Calculated properties

Cu₅AgAu₆ (space group Immm)
functional: r²SCAN
main component Vzz of the EFG tensor at Ag: -2.37 ×10²¹ V/m²
EFG asymmetry (Ag): 0.11

ordered RhIn₀.₇₅Al₀.₂₅ (space group P4/mmm)
functional: r²SCAN
main component Vzz of the EFG tensor at Al: -0.08 ×10²¹ V/m²
EFG asymmetry (Al): 0.00
magnitude of the Al quadrupole coupling constant: 0.284 MHz
highest zero-field quadrupole resonance frequency of the Al nuclei: 0.085 MHz

C₄H₄Li₂O₆ (space group C222₁)
functional: r2SCAN+rVV10
main component Vzz of the EFG tensor at Li: -0.102 ×10²¹ V/m²
EFG asymmetry (Li): 0.84
magnitude of the Li quadrupole coupling constant: 0.098 MHz
highest zero-field quadrupole resonance frequency of the Li nuclei: 0.055 MHz

ordered V₃Sn₀.₅Ge₀.₅ (space group Pm3̄)
functional: r²SCAN
main component Vzz of the EFG tensor at V: -0.64 ×10²¹ V/m²
EFG asymmetry (V): 0.20
magnitude of the V quadrupole coupling constant: 0.805 MHz
highest zero-field quadrupole resonance frequency of the V nuclei: 0.172 MHz
main component Vzz of the EFG tensor at Sn: -0.38 ×10²¹ V/m²
EFG asymmetry (Sn): 0.51

BaAg₂GeTe₃S (space group P1)
functional: r2SCAN+rVV10
main component Vzz of the EFG tensor at Ba: 2.94 ×10²¹ V/m²
EFG asymmetry (Ba): 0.59
magnitude of the Ba quadrupole coupling constant: 16.8 MHz
highest zero-field quadrupole resonance frequency of the Ba nuclei: 8.87 MHz
main component Vzz of the EFG tensor at Ge: 1.68 ×10²¹ V/m²
EFG asymmetry (Ge): 0.69

KAcTe₂ (space group R3̄m)
functional: r2SCAN+rVV10
main component Vzz of the EFG tensor at K: -0.38 ×10²¹ V/m²
EFG asymmetry (K): 0.00
magnitude of the K quadrupole coupling constant: 0.555 MHz
highest zero-field quadrupole resonance frequency of the K nuclei: 0.278 MHz
main component Vzz of the EFG tensor at Ac: 4.22 ×10²¹ V/m²
EFG asymmetry (Ac): 0.00

Ba₆IrPd (space group C2/m)
functional: r2SCAN+rVV10
main component Vzz of the EFG tensor at Pd: 1.84 ×10²¹ V/m²
EFG asymmetry (Pd): 0.48
magnitude of the Pd quadrupole coupling constant: 29.3 MHz
highest zero-field quadrupole resonance frequency of the Pd nuclei: 8.45 MHz

KAu2UI8 (space group P-1)
functional: r2SCAN+rVV10
main component Vzz of the EFG tensor at K: -1.30 ×10²¹ V/m²
EFG asymmetry (K): 0.74
magnitude of the K quadrupole coupling constant: 1.89 MHz
highest zero-field quadrupole resonance frequency of the K nuclei: 1.03 MHz

Na₂Se₂ (space group P6₃/mmc)
functional: r2SCAN+rVV10
main component Vzz of the EFG tensor at Se: 60.8 ×10²¹ V/m²
EFG asymmetry (Se): 0.00

YMnInSe₃ (space group P2₁/m)
functional: r2SCAN+rVV10
main component Vzz of the EFG tensor at Y: 2.70 ×10²¹ V/m²
EFG asymmetry (Y): 0.08
main component Vzz of the EFG tensor at Mn: -2.52 ×10²¹ V/m²
EFG asymmetry (Mn): 0.69
magnitude of the Mn quadrupole coupling constant: 20.1 MHz
highest zero-field quadrupole resonance frequency of the Mn nuclei: 5.59 MHz

Cs₂ThMo₃O₁₂ (space group Pnnm)
functional: r²SCAN
main component Vzz of the EFG tensor at Th: -17.1 ×10²¹ V/m²
EFG asymmetry (Th): 0.47
magnitude of the Th quadrupole coupling constant: 1284 MHz
highest zero-field quadrupole resonance frequency of the Th nuclei: 371 MHz

Rb₂Tl₂CdF₆ (space group C2/m)
functional: r²SCAN
main component Vzz of the EFG tensor at Cd: 5.55 ×10²¹ V/m²
EFG asymmetry (Cd): 0.49

RbKNaBi (space group P6₃mc)
functional: r2SCAN+rVV10
main component Vzz of the EFG tensor at Rb: -1.69 ×10²¹ V/m²
EFG asymmetry (Rb): 0.00
magnitude of the Rb quadrupole coupling constant: 5.45 MHz
highest zero-field quadrupole resonance frequency of the Rb nuclei: 2.72 MHz
main component Vzz of the EFG tensor at K: -0.42 ×10²¹ V/m²
EFG asymmetry (K): 0.00

Hf₄NbC₄ (space group I4/m)
functional: r²SCAN
main component Vzz of the EFG tensor at Hf: 13.8 ×10²¹ V/m²
EFG asymmetry (Hf): 0.11
magnitude of the Hf quadrupole coupling constant: 1124 MHz
highest zero-field quadrupole resonance frequency of the Hf nuclei: 241 MHz
main component Vzz of the EFG tensor at Nb: 20.5 ×10²¹ V/m²
EFG asymmetry (Nb): 0.00

Cs₃NaBe₂F₈ (space group P3̄m1)
functional: r²SCAN
main component Vzz of the EFG tensor at Na: 0.27 ×10²¹ V/m²
EFG asymmetry (Na): 0.00
magnitude of the Na quadrupole coupling constant: 0.691 MHz
highest zero-field quadrupole resonance frequency of the Na nuclei: 0.346 MHz
main component Vzz of the EFG tensor at Be: -0.147 ×10²¹ V/m²
EFG asymmetry (Be): 0.00

Zr₄InSiC₂ (space group P6̄m2)
functional: r²SCAN
main component Vzz of the EFG tensor at C: 0.15 ×10²¹ V/m²
EFG asymmetry (C): 0.00

AgHfTeO₆ (space group C2/c)
functional: r²SCAN
main component Vzz of the EFG tensor at Ag: -8.30 ×10²¹ V/m²
EFG asymmetry (Ag): 0.47
main component Vzz of the EFG tensor at Hf: 31.2 ×10²¹ V/m²
EFG asymmetry (Hf): 0.46
magnitude of the Hf quadrupole coupling constant: 2543 MHz
highest zero-field quadrupole resonance frequency of the Hf nuclei: 533 MHz

Cu2HfSi (space group Cmcm)
functional: r²SCAN
main component Vzz of the EFG tensor at Cu: -1.23 ×10²¹ V/m²
EFG asymmetry (Cu): 0.94
magnitude of the Cu quadrupole coupling constant: 6.54 MHz
highest zero-field quadrupole resonance frequency of the Cu nuclei: 3.72 MHz
main component Vzz of the EFG tensor at Hf: -7.62 ×10²¹ V/m²
EFG asymmetry (Hf): 0.76

Sr₅Ca₃CoFe₇O₂₄ (space group Cm)
functional: r2SCAN+U
main component Vzz of the EFG tensor at Co: 19.4 ×10²¹ V/m²
EFG asymmetry (Co): 0.11
magnitude of the Co quadrupole coupling constant: 197 MHz
highest zero-field quadrupole resonance frequency of the Co nuclei: 42.1 MHz

YCoP (space group P6₃/mmc)
functional: r²SCAN
main component Vzz of the EFG tensor at Y: -2.22 ×10²¹ V/m²
EFG asymmetry (Y): 0.00
main component Vzz of the EFG tensor at Co: 1.44 ×10²¹ V/m²
EFG asymmetry (Co): 0.00
magnitude of the Co quadrupole coupling constant: 14.7 MHz
highest zero-field quadrupole resonance frequency of the Co nuclei: 3.14 MHz

SnRuSbO₆ (space group P4₂nm)
functional: r²SCAN
main component Vzz of the EFG tensor at Sb: 5.08 ×10²¹ V/m²
EFG asymmetry (Sb): 0.53
magnitude of the Sb quadrupole coupling constant: 66.7 MHz
highest zero-field quadrupole resonance frequency of the Sb nuclei: 19.1 MHz

CsTlI₂Br₆ (space group P1̄)
functional: r2SCAN+rVV10
main component Vzz of the EFG tensor at I: 165 ×10²¹ V/m²
EFG asymmetry (I): 0.01
magnitude of the I quadrupole coupling constant: 2747 MHz
highest zero-field quadrupole resonance frequency of the I nuclei: 824 MHz

SrGe₂As₂ (space group P4₂mc)
functional: r2SCAN+rVV10
main component Vzz of the EFG tensor at As: -19.4 ×10²¹ V/m²
EFG asymmetry (As): 0.45
magnitude of the As quadrupole coupling constant: 146 MHz
highest zero-field quadrupole resonance frequency of the As nuclei: 75.5 MHz

Ca₆Ag₁₆N (space group Im3̄m)
functional: r²SCAN
main component Vzz of the EFG tensor at Ca: -3.84 ×10²¹ V/m²
EFG asymmetry (Ca): 0.00
magnitude of the Ca quadrupole coupling constant: 3.78 MHz
highest zero-field quadrupole resonance frequency of the Ca nuclei: 0.811 MHz
main component Vzz of the EFG tensor at N: 0.00 ×10²¹ V/m²

CuScSnS₃ (space group Cmc2₁)
functional: r²SCAN
main component Vzz of the EFG tensor at Cu: -1.87 ×10²¹ V/m²
EFG asymmetry (Cu): 0.99
magnitude of the Cu quadrupole coupling constant: 9.92 MHz
highest zero-field quadrupole resonance frequency of the Cu nuclei: 5.71 MHz
main component Vzz of the EFG tensor at Sc: 0.88 ×10²¹ V/m²
EFG asymmetry (Sc): 0.15

Y₈Ge₃Te₅ (space group R3̄m)
functional: r2SCAN+rVV10
main component Vzz of the EFG tensor at Ge: -0.88 ×10²¹ V/m²
EFG asymmetry (Ge): 0.75
magnitude of the Ge quadrupole coupling constant: 4.19 MHz
highest zero-field quadrupole resonance frequency of the Ge nuclei: 0.665 MHz

KZnCrCl6 (space group P-31c)
functional: r2SCAN+U+rVV10
main component Vzz of the EFG tensor at Cl: -10.5 ×10²¹ V/m²
EFG asymmetry (Cl): 0.85
magnitude of the Cl quadrupole coupling constant: 20.7 MHz
highest zero-field quadrupole resonance frequency of the Cl nuclei: 11.5 MHz

Ca2Pt3AgSn4 (space group P-4m2)
functional: r²SCAN
main component Vzz of the EFG tensor at Ca: 0.81 ×10²¹ V/m²
EFG asymmetry (Ca): 0.49
magnitude of the Ca quadrupole coupling constant: 0.795 MHz
highest zero-field quadrupole resonance frequency of the Ca nuclei: 0.166 MHz
main component Vzz of the EFG tensor at Ag: 2.03 ×10²¹ V/m²
EFG asymmetry (Ag): 0.00

Li₂Mg₆Au (space group P3̄m1)
functional: r²SCAN
main component Vzz of the EFG tensor at Li: 0.00 ×10²¹ V/m²

Zr₃Ti₃CoAs₂ (space group P6̄2m)
functional: r²SCAN
main component Vzz of the EFG tensor at Zr: -4.67 ×10²¹ V/m²
EFG asymmetry (Zr): 0.74
magnitude of the Zr quadrupole coupling constant: 19.9 MHz
highest zero-field quadrupole resonance frequency of the Zr nuclei: 5.50 MHz
main component Vzz of the EFG tensor at Ti: -1.82 ×10²¹ V/m²
EFG asymmetry (Ti): 0.87

Fr₂NpF₆ (space group P3̄m1)
functional: r2SCAN+U
main component Vzz of the EFG tensor at Fr: -7.47 ×10²¹ V/m²
EFG asymmetry (Fr): 0.00
main component Vzz of the EFG tensor at F: 2.85 ×10²¹ V/m²
EFG asymmetry (F): 0.23

YAuZn₁₁ (space group C2/m)
functional: r²SCAN
main component Vzz of the EFG tensor at Y: -1.25 ×10²¹ V/m²
EFG asymmetry (Y): 0.50